Simulation summary

With r²SCAN, we obtain for LiYS2 in R-3m a C_v(50 K) of 18.8 J/(mol K), a C_v(100 K) of 54.0 J/(mol K), a C_v(200 K) of 83.6 J/(mol K), a C_v(298 K) of 92.0 J/(mol K), a C_v(600 K) of 97.6 J/(mol K) and a C_v(1000 K) of 99.2 J/(mol K). With PBEsol+DMFT, we obtain for Ti4NiAg in P4/mmm a Sommerfeld constant of 13.206 mJ/(mol K²). With r²SCAN, we obtain for monoclinic Sc4FeIr in C2/c a formation energy relative to the convex hull of 137 meV atom⁻¹, a cohesive energy of the solid of 5.02 eV/atom, a total density of states (TDOS) at E_F of 0.79 per eV per atom, a bare Sommerfeld coefficient of 11.10 mJ/(mol K²), a mass per unit volume of 5.94 g/cm^3 and an energy of formation including the spin-orbit interaction of -0.368 eV/atom. Calculations on monoclinic Zr3Pd2Ni2P4 in Pm with PBEsol+DMFT yield a Sommerfeld constant of 5.97 mJ/(mol K²). Calculations on orthorhombic dicalcium silicide (Ca2Si) with r²SCAN yield a C_v(50 K) of 18.9 J/(mol K), a C_v(100 K) of 45.9 J/(mol K), a C_v(200 K) of 65.1 J/(mol K), a C_v(298 K) of 70.2 J/(mol K), a C_v(600 K) of 73.5 J/(mol K) and a C_v(1000 K) of 74.4 J/(mol K). With r²SCAN, we obtain for hexagonal La2YMg6 in P6/mmm a formation energy relative to the convex hull of 41 meV atom⁻¹, a cohesive energy of the solid of 2.57 eV/atom, a total density of states (TDOS) at E_F of 0.79 per eV per atom, a bare Sommerfeld coefficient of 16.83 mJ/(mol K²) and a mass per unit volume of 3.41 g/cm^3. With r²SCAN, we obtain for monoclinic Sc3CS2 in C2/m a formation energy relative to the convex hull of 0.0 meV atom⁻¹, a cohesive energy of the solid of 6.04 eV/atom, a total density of states (TDOS) at E_F of 0.31 per eV per atom, a bare Sommerfeld coefficient of 4.32 mJ/(mol K²) and a mass per unit volume of 3.64 g/cm^3. With r2SCAN+DMFT at 600 K with a fixed double counting, we obtain for orthorhombic Ti10Al3Sb3 in Fmm2 (double counting: fixed, bands: r2scan, kelvin: 600) a smaller of the magnetic-ion shares of the valence and conduction band edge states in DMFT, taken as 0 when no gap exists or a wide band sets it of 0.00 % and an electronic heat capacity coefficient by DMFT of 25.4 mJ/(mol K²). Calculations on monoclinic VAu in P21/m with PBEsol+DMFT yield a Sommerfeld constant of 5.228 mJ/(mol K²). With PBEsol+DMFT, we obtain for Rh8Co in I4/mmm (at 6 GPa) a Sommerfeld constant of 39.474 mJ/(mol K²). Calculations on triclinic CsNb4O10 in P-1 with r2SCAN, harmonic yield an edge wavenumber ratio ν_high/ν_low for the first gap in the r2SCAN lattice vibration spectrum (1 in the absence of a gap) of 1.06, a r2SCAN ZPE of 64.0 meV atom⁻¹ and a lattice vibrational entropy (r2SCAN, T = 298 K) of 336 J/(mol K). Calculations on tetragonal TiMoRu3Co3 in P-4m2 with PBEsol+DMFT yield a Sommerfeld constant of 28.208 mJ/(mol K²).